Computed values

MnPd3Al2 (P4/mmm) / r²SCAN / unscreened intraband plasma energy 5.42 eV / minimum principal-axis bare plasma energy ħω_p,min 3.17 eV / lowest volume plasmon energy Ep 16.44 eV / localized surface plasmon resonance quality factor −ε1/ε2 at 633 nm 0.40 / fraction of incident sunlight absorbed by an opaque specimen 34 % / visible light transmission (VLT) through a 10 nm film 34 %
V₂Ru₃Zn (P4/mmm) / r²SCAN / unscreened intraband plasma energy 3.42 eV / minimum principal-axis bare plasma energy ħω_p,min 1.28 eV / lowest volume plasmon energy Ep 13.49 eV / fraction of incident sunlight absorbed by an opaque specimen 38 % / visible light transmission (VLT) through a 10 nm film 7 % / hyperbolic window width 0.11 eV
Ba₆Au₅Bi (Immm) / r²SCAN / unscreened intraband plasma energy 2.80 eV / minimum principal-axis bare plasma energy ħω_p,min 2.39 eV / lowest volume plasmon energy Ep 8.92 eV / localized surface plasmon resonance quality factor −ε1/ε2 at 633 nm 0.16 / fraction of incident sunlight absorbed by an opaque specimen 52 % / visible light transmission (VLT) through a 10 nm film 45 %
HfNbAl₂ (P4/mmm) / r²SCAN / unscreened intraband plasma energy 5.65 eV / minimum principal-axis bare plasma energy ħω_p,min 5.56 eV / lowest volume plasmon energy Ep 17.29 eV / localized surface plasmon resonance quality factor −ε1/ε2 at 633 nm 0.35 / fraction of incident sunlight absorbed by an opaque specimen 40 % / visible light transmission (VLT) through a 10 nm film 32 %